| Formula | Space group | Case | Functional | Result |
|---|---|---|---|---|
| CaGeBi | Cmcm | - | r2SCAN+rVV10 | unscreened intraband plasma energy 3.99 eV; minimum unscreened ħω_p over polarizations 3.36 eV; first (lowest) plasmon energy 13.60 eV; −Re(ε)/Im(ε) at a wavelength of 633 nm 0.37; opaque-surface solar absorptance α_sol 39 %; VLT (10 nm film) 32 % |
| Mn1 Ni1 Si2 Ti2 | Pmn2₁, No. 31 | double counting: fixed, bands: pbesol, kelvin: 600 | PBEsol+DMFT at 600 K with a fixed double counting | percentage of magnetic-ion-derived states at the poorer edge of the DMFT gap Eg, reported as 0 if Eg is zero or set by a wide band 0.00 % |